Simulation summary

| Crystal | Space group | System | Method | Remark | Result |
|---|---|---|---|---|---|
| tetragonal CuHf2IrTi2 | P4/mmm | -3.6% biaxial strain in the (001) plane | HSE | - | average DOS within approximately ±0.2 eV of the Fermi level 0.397 states/eV per atom |
| orthorhombic CsNbO6Pu | Imma | - | HSE | - | calculated minimum direct energy gap 2.11 eV |
| monoclinic GaPtS | P21 | - | HSE | - | calculated VBM–CBM gap 0.61 eV |
| monoclinic InK3Pu2S6 | C2/m | - | r²SCAN+rVV10 | - | E_form -1.67 eV atom⁻¹ |
| trigonal EuGaO6Te | P312 | - | r²SCAN | - | Bader volume averaged over Eu sites 15.7 Å3; Bader volume averaged over Ga sites 6.9 Å3; Bader volume averaged over Te sites 8.4 Å3; Bader volume averaged over O sites 13.8 Å3 |
| orthorhombic Ca2Si3 | Cmcm | - | r²SCAN | - | volume 21.8 Å³/atom |
| C28H46Pb | P-1 | - | r²SCAN+rVV10 | - | electric field gradient V_zz at Pb 22.3 ×10²¹ V/m²; quadrupole asymmetry parameter for lead 0.57 |
| monoclinic AlCuSTe | Cc | H interstitial (H_i) | r²SCAN with HSE06 band edges | - | ZPL of the conduction-band-to-defect transition (initial charge state 0) 1.54 eV; Franck–Condon shift for electron capture at charge 0 0.35 eV; average vibrational quantum for electron capture by a centre of charge 0 88 meV; classical nonradiative multiphonon (NMP) barrier for electron capture in charge state 0 1.00 eV; emission maximum assuming radiative electron capture by a center of charge 0 1.19 eV; full width at half maximum of the emission band at 300 K for electron capture at charge 0 0.43 eV |
| orthorhombic Rb2S3 | Cmc21 | - | r²SCAN with spin–orbit coupling | - | intrinsic a-axis conductivity per unit relaxation time (σ_a/τ) at T = 900 K 0.0013 ×10¹⁸ per Ω m s; b-axis electrical conductivity per relaxation time σ/τ of the undoped material at 900 K 0.00010 ×10¹⁸ per Ω m s; intrinsic electrical conductivity in the c direction divided by the relaxation time at 900 K 0.00066 ×10¹⁸ per Ω m s |
| cubic LiNbRhTl | F-43m | - | LDA | - | m_e* 0.34 m_0 |
| orthorhombic CuMgO4Pt | Imma | - | r²SCAN | has imaginary modes; without LO-TO splitting | maximum zone-center phonon frequency (no LO-TO splitting) 618 cm-1 |
| orthorhombic Ag2CuSbSe4 | Fmm2 | - | LDA | - | average DOS within approximately ±0.4 eV of the Fermi level 0.420 states/eV per atom |
| LaYNi10 | Pmmm | - | r²SCAN | - | site-resolved magnetic moment (La) -0.08 Bohr magnetons; site-resolved magnetic moment (Y) -0.07 Bohr magnetons |
| amorphous Ta59Ge21Hf20 oxide | - | - | r²SCAN with HSE06's shift | a learned potential made the glass | calculated Tauc gap 4.903 eV; refractive index at 633 nm 1.981 |
| monoclinic BiRb2Se4Y | P2/m | - | r²SCAN+rVV10 | - | electron density-of-states effective mass 0.48 m_0; effective density of states in the conduction band at 300 K 8.3e+18 cm^-3; energy offset of the second conduction band from the first 0.61 eV; m_h* 0.90 m_0; hole density-of-states effective mass 1.8 m_0; effective DOS N_v (T = 300 K) 5.9e+19 cm^-3 |
| monoclinic AgFO4 | C2/m | - | r²SCAN+rVV10 and HSE06 | - | position of the strongest infrared absorption band 563 cm-1; intensity of the strongest IR band 133 km/mol; total intensity of the IR-active modes 197 km/mol; ω_LO,max 1488 cm-1 |